{"formula": "Ni2CoP2O8", "sg": "P21", "xc": "r2SCAN+U", "vibrational entropy (50 K) [J/(mol K)]": 9, "vibrational entropy (100 K) [J/(mol K)]": 43, "vibrational entropy (200 K) [J/(mol K)]": 130, "vibrational entropy (298 K) [J/(mol K)]": 207, "vibrational entropy (600 K) [J/(mol K)]": 385, "vibrational entropy (1000 K) [J/(mol K)]": 537}
{"formula": "La5P4F", "sg": "I4", "xc": "r2SCAN+rVV10", "energy above hull [meV/atom]": 24, "cohesive energy [eV/atom]": 5.67, "states at Fermi level [per eV per atom]": 0.33, "unenhanced Sommerfeld coefficient [mJ/(mol K²)]": 7.9, "density [g/cm³]": 5.31}
{"formula": "NpY4P5", "sg": "Immm", "xc": "r2SCAN", "energy above hull [meV/atom]": 0.0, "cohesive energy [eV/atom]": 5.58, "states at Fermi level [per eV per atom]": 0.11, "unenhanced Sommerfeld coefficient [mJ/(mol K²)]": 2.6, "density [g/cm³]": 5.37, "formation energy with spin-orbit coupling [eV/atom]": -1.799}
{"formula": "NbTaN", "sg": "P4/nmm", "xc": "PBEsol+DMFT", "electronic heat capacity coefficient γ [mJ/(mol K²)]": 4.065}
{"formula": "pyrochlore gadolinium ruthenate (Gd2Ru2O7)", "xc": "r2SCAN", "specific heat at 300 K [J/(g K)]": 0.349, "electrons part of heat capacity [J/(mol K)]": 1}
{"formula": "ScNiNSe", "sg": "P4/mmm", "xc": "PBEsol+DMFT", "electronic heat capacity coefficient γ [mJ/(mol K²)]": 4.816}
{"formula": "Sc2FeRh9", "sg": "P4/mmm", "xc": "r2SCAN", "energy above hull [meV/atom]": 25, "cohesive energy [eV/atom]": 5.60, "states at Fermi level [per eV per atom]": 0.84, "unenhanced Sommerfeld coefficient [mJ/(mol K²)]": 23.6, "density [g/cm³]": 10.33}
{"formula": "GaRu2Sc3", "sg": "P4/mmm", "xc": "PBEsol+DMFT", "electronic heat capacity coefficient γ [mJ/(mol K²)]": 8.106}
{"formula": "CaNiRuGa2", "sg": "I-4m2", "xc": "r2SCAN", "energy above hull [meV/atom]": 21, "cohesive energy [eV/atom]": 4.17, "states at Fermi level [per eV per atom]": 0.25, "unenhanced Sommerfeld coefficient [mJ/(mol K²)]": 3.00, "density [g/cm³]": 6.45}
{"formula": "Pt5RhLa6", "sg": "C2/m", "xc": "r2SCAN", "energy above hull [meV/atom]": 46, "cohesive energy [eV/atom]": 5.94, "states at Fermi level [per eV per atom]": 0.47, "unenhanced Sommerfeld coefficient [mJ/(mol K²)]": 13.4, "density [g/cm³]": 9.90, "formation energy with spin-orbit coupling [eV/atom]": -1.096}
{"formula": "VGe2 (vanadium digermanide)", "sg": "I4/mmm", "xc": "PET-OMAD-S (machine-learned potential)", "entropy at 298.15 K [J/(mol K)]": 87.78}
{"formula": "Os2FeSrBa4O12", "sg": "P4", "case": "element: Sr", "xc": "HSE06, harmonic", "ratio of the lowest phonon gap's upper edge to its lower (1 if there is no gap) by HSE06": 1.02, "zero-point energy by HSE06 [meV per atom]": 53.8, "vibrational entropy at 298 K by HSE06 [J/(mol K)]": 510, "mean frequency of Sr's vibrations by HSE06 [cm⁻¹]": 179, "mean force constant of Sr by HSE06 [N/m]": 191, "root-mean-square displacement of Sr along one axis at 0 K by HSE06 [Å]": 0.036}
{"formula": "Al2Ga2Co3", "sg": "R-3m", "xc": "PBEsol+DMFT", "electronic heat capacity coefficient γ [mJ/(mol K²)]": 19.824}
{"formula": "InAlPBi", "sg": "P-4m2", "xc": "PBEsol", "lowest optical phonon at the zone centre (negative if imaginary) [cm⁻¹]": 29.00, "mean linear thermal expansion coefficient at 300 K [10⁻⁶/K]": 4.411, "mean Grüneisen parameter at 300 K": 0.520, "heat capacity at constant pressure at 300 K [J/(mol K)]": 92.36, "entropy at 298.15 K [J/(mol K)]": 145.36}
{"formula": "AlFeCo2", "sg": "P4/mmm", "xc": "r2SCAN", "vibrational entropy (50 K) [J/(mol K)]": 2.4, "vibrational entropy (100 K) [J/(mol K)]": 16.8, "vibrational entropy (200 K) [J/(mol K)]": 57.6, "vibrational entropy (298 K) [J/(mol K)]": 90.4, "vibrational entropy (600 K) [J/(mol K)]": 155.2, "vibrational entropy (1000 K) [J/(mol K)]": 205.2}
{"formula": "Zn6PtCa12", "sg": "Im-3", "xc": "r2SCAN", "energy above hull [meV/atom]": 104, "cohesive energy [eV/atom]": 2.27, "states at Fermi level [per eV per atom]": 0.85, "unenhanced Sommerfeld coefficient [mJ/(mol K²)]": 38.2, "density [g/cm³]": 3.24, "formation energy with spin-orbit coupling [eV/atom]": -0.190}